Calculations on an Ir5Ga(11-20) slab (space group P63/mcm) with r2SCAN meta-GGA yield a surface energy of 2.09 J/m2.
Calculations on MnPdCl6 (space group P-31c) with r2SCAN+U+rVV10 yield a formation energy of -0.95 eV/atom.
With r2SCAN+rVV10, we obtain for CuSiO2F2 (space group Cmcm) a magnetic moment of 0.00 μB/atom.
With DFT-LDA, we obtain for CoVSe4 (space group Cmmm) (under 5 GPa) a density of states within about 0.2 eV of the Fermi level of 0.742 states/eV per atom.
With r2SCAN meta-GGA, we obtain for Cs7AuC58 (space group P2/m) a magnetic moment of 0.00 μB/atom.
Experimentally, Hf3N4 (cubic (c-Hf3N4), I-43d) has a density of 13.06 g/cm³. With DFT (PBE), we obtain for Hf3N4 (space group Cmc21) a density of 8.00 g/cm³, an energy above competing phases of 182 meV/atom and a cohesive energy of 7.17 eV/atom.
With r2SCAN+rVV10, we obtain for BI3 (space group P63/m) a magnetic moment of 0.00 μB/atom.
With r2SCAN meta-GGA, we obtain for Zr3NbN4 (space group Pm-3m) a calculated band gap of 0.00 eV.
With PBE+D3(BJ), we obtain for a 2D slab of Janus SnSSe (layer count 3) a cleavage energy of 0.37 J/m2.
Calculations on Ta2NbSi (space group I-4) with r2SCAN meta-GGA yield a density of 11.85 g/cm³, an energy above competing phases of 28 meV/atom, a cohesive energy of 7.22 eV/atom and a states at Fermi level of 0.59 per eV per atom.
With r2SCAN meta-GGA, we obtain for FeCoP5S (space group C2/m) a magnetic moment of 0.00 μB/atom.
Calculations on a La2PdZn(331) slab (space group Fm-3m) with r2SCAN meta-GGA yield a work function of 2.70 eV.
With an optimally tuned hybrid with spin-orbit coupling, we obtain for Ca3Ta2O8 (space group P1) a calculated band gap of 5.93 eV.
With r2SCAN+rVV10, we obtain for NaSn2Br5 (space group P21/m) a density of 4.20 g/cm³, an energy above competing phases of 44 meV/atom and a cohesive energy of 2.96 eV/atom.
With r2SCAN meta-GGA, we obtain for Cr2MnB3 (space group Cmcm) a growth of the moments for 1% more volume of 3.14 %.
With r2SCAN+D4, we obtain for BiAsTe2S (space group P3m1) a static dielectric constant of 131.0.